Simulation summary

Within r2SCAN, PdAsTe [P2₁3] is found to have a unit cell volume (12 atoms) of 258.2 Å³.

CaPdP [P6₃/mmc] was studied in PET-OMat-S (machine-learned potential), where its cell volume V (Z = 2) equals 122.2 Å³ and its volume per atom equals 20.37 Å³.

Within r2SCAN+U, CaFe₃O₅ [Cmcm] is found to have a unit-cell volume of 385.6 Å³ and a number of atoms in the cell of 36.

Within PBE+D3, TlAgSe₂ [P-31m] is found to have a cell volume V of 666.7 Å³ and a number of formula units Z of 6.